DFT results

compound	space group	functional	remark	electronic thermal conductivity by Wiedemann Franz at 300 K [W/(m K)]	bulk over shear modulus	longitudinal sound speed [km/s]	transverse sound speed [km/s]	mean sound speed [km/s]	Debye temperature [K]	minimum lattice thermal conductivity [W/(m K)]
La2Ir2Zn	Immm	r2SCAN	metallic, and in good metals electrons carry most of the heat	15	4.50	3.57	1.48	1.67	178	0.46